Compound & Symmetry & Functional & Bulk modulus [GPa] \\
\hline
GaLu₈O₂₄Y₇ & P-3m1 & r2SCAN & 151 \\
Ca₂Ge₃Pd₂ & Cmcm & r2SCAN & 87 \\
AgSiY₂ & Amm2 & r2SCAN & 78 \\
Mg₅MnO₆ & C2/m & r2SCAN+U & 165 \\
TaGaAs & P4/nmm & r2SCAN & 154 \\
Au₃Ga₄NiY₂ & P-4m2 & r2SCAN & 113 \\
Mg₂MnO₆Pb & R3 & PET-OMat-S+D3(BJ) (machine-learned potential) & 149 \\
Mo₅Nb & Cmmm & r2SCAN & 256 \\
Ca7Ag2Au2 & Imm2 & r2SCAN & 35 \\
AgRh₂Sn & Fm-3m & PBEsol & 192 \\
GeTiZr & I4/mmm & PET-OMat-S (machine-learned potential) & 121 \\
Ca2AlTaO6 & P21/c & r2SCAN & 192 \\
AlBaCaPd & R3m & r2SCAN+rVV10 & 23 \\
Al7RhRu8O32 & P-1 & r2SCAN & 239 \\
pyrochlore lanthanum dititanate & - & r2SCAN & 189 \\
BiCuO₂ & P2₁/m & r2SCAN+rVV10 & 56 \\
BAl5N4P2 & P3m1 & PET-MAD-S 1.6 (machine-learned potential) & 156 \\
AuNiSb & F-43m & r2SCAN & 122 \\
Al₂Pt₉Zn & P4/mmm & r2SCAN & 243 \\
IrMgSrZn & R3m & r2SCAN & 57 \\
Hf₃P₄ScTi₄ & I4mm & MACE-MPA-0 (machine-learned potential) & 164 \\
CaPtSi & Pnma & r2SCAN & 110 \\
Au₂CdNb & P4/mmm & HSE06 & 135 \\
SnGeF6 & C2/m & r2SCAN & 28 \\